GGA-PBEsol run on MgPtO3 [P6322] finished: cell volume (10 atoms) = 114.5 Å³, volume per atom = 11.45 Å³
r²SCAN run on Al4SiO8 [C2/m] finished: cell volume (26 atoms) = 246.7 Å³
r²SCAN run on wolframite-type TaGaO4 finished: cell volume (Z = 2) = 127.2 Å³
MACE-MPA-0 (machine-learned potential) run on ordered Hg0.5Zn0.5SnSb2 [C2] finished: cell volume = 545.2 Å³, number of atoms in the cell = 16
r²SCAN+rVV10 run on Bi2Ba5Te2 [P21/c] finished: cell volume (Z = 2) = 767.9 Å³
N12 run on mohite (SnCu2S3) finished: cell volume (Z = 4) = 471.8 Å³
GGA-PBEsol run on BiMgK [P4/nmm] finished: cell volume (Z = 2) = 198.0 Å³, volume per atom = 33.00 Å³
r²SCAN run on PdCaO3 [P21/m] finished: cell volume = 338.4 Å³, number of formula units Z = 6
r²SCAN run on MgTiO3 [P-1] finished: cell volume (10 atoms) = 141.9 Å³
GGA-PBE run on AlNi2Hf2 [P4/mbm] finished: cell volume (10 atoms) = 160.9 Å³
r²SCAN run on CaMg2I6 [P-31m] finished: cell volume = 330.5 Å³, number of atoms in the cell = 9
r²SCAN+rVV10+SOC run on Ge4SSeTe2 [R3m] finished: cell volume (hexagonal axes) = 583.9 Å³, number of formula units Z = 3
r²SCAN+U run on PuBiO4 [I41/amd] finished: cell volume = 319.2 Å³, number of atoms in the cell = 24
PBE+U run on Ti3CoO7 [R-3] finished: cell volume (hexagonal axes) = 787.4 Å³, number of formula units Z = 6
GGA-PBEsol run on Rb2CuTlF6 [Fm-3m] finished: cell volume = 652.4 Å³, number of formula units Z = 4, volume per atom = 16.31 Å³
GGA-PBEsol run on AlAsO4 [P2/c] finished: cell volume = 106.6 Å³, number of formula units Z = 2
rev-vdW-DF2 run on Mo2WSTeSe4 [Cm] finished: cell volume (18 atoms) = 376.7 Å³
vdW-DF2 run on GeO2 [I-4] finished: cell volume (24 atoms) = 433.9 Å³
r²SCAN run on MgSiTeO6 [P42nm] finished: cell volume = 174.1 Å³, number of atoms in the cell = 18
SevenNet-l3i5 (machine-learned potential) run on MoZrS8 [P422] finished: cell volume (10 atoms) = 197.4 Å³
rev-vdW-DF2 run on TiCuNi2 [I4/mmm] finished: cell volume (8 atoms) = 95.20 Å³
r²SCANh run on NiMg15S16 [Im-3m] finished: cell volume (64 atoms) = 1110 Å³
GGA-PBEsol run on V2BiF9 [P321] finished: cell volume = 174.8 Å³, number of atoms in the cell = 12
HSE run on PON [P32] finished: cell volume = 101.9 Å³, number of formula units Z = 3, volume per atom = 11.32 Å³